First-principles data

| Crystal | Symmetry | Theory | Unit cell volume [Å³] | Number of formula units Z |
|---|---|---|---|---|
| hexagonal NbPtSn | #186 | r²SCAN | 108.4 | 2 |